First-principles data

At the isotropic Eliashberg theory in PBEsol level, Mg3B5C (P-6m2) shows a Tc (isotropic Migdal–Eliashberg) of 2.8 K.
At the isotropic Eliashberg theory in PBEsol level, rock-salt columbium carbide (Fm-3m, No. 225) shows a Tc (isotropic Migdal–Eliashberg) of 11.3 K. Measurements on it find a superconducting temperature of 10.5 K (sodium chloride).
According to isotropic Eliashberg theory in r2SCAN, Ti4N3 (I4/mmm) has a Tc (isotropic Migdal–Eliashberg) of 4.0 K.